Compound; Space group; Method; Result
B2 LaZn; -; mBEEF; "unit-cell volume (2 atoms) 52.41 Å³; volume per atom 26.20 Å³"
Au2As; Fm-3m, no. 225; AM05; "unit-cell volume 236.8 Å³; number of formula units Z 4"